Calculated properties

Calculations on PtFeSr2O6 (P4mm, No. 99) with r2SCAN+U yield a unit cell volume of 244.4 Å³ and a number of atoms in the cell of 20.
With r2SCAN+D3(BJ), we obtain for MoTiS2Te2 (P3m1, No. 156) a unit-cell volume of 133.7 Å³ and a number of atoms in the cell of 6.